DFT results

crystal & symmetry & theory & result \\
\hline
Ca2LaIr & Pnma & r2SCAN+rVV10 & shear modulus μ 20 GPa; Young's modulus 51 GPa \\
GeVTe6 & C2/m & r2SCAN+rVV10 & shear modulus μ 15.7 GPa; Young's modulus 39.0 GPa; Poisson ratio (ν) 0.24; calculated density 6.28 g/cc; hydrostatic bulk modulus 22.4 GPa; A^U 2.1 \\
NaBaPdH3 & P63/mmc & DFT-r2SCAN & shear modulus μ 13.5 GPa; Young's modulus 36.3 GPa; Poisson ratio (ν) 0.34; calculated density 4.64 g/cc; hydrostatic bulk modulus 38.4 GPa; A^U 5.8 \\
Rh3Cu & I4/mmm & DFT-r2SCAN & shear modulus μ 112 GPa; Young's modulus 291 GPa \\